DFT results

r²SCAN + spin-orbit coupling run on NiCo28 in I-43m finished: orbital magnetic moment of nickel with spins along the a axis = 0.029 μ_B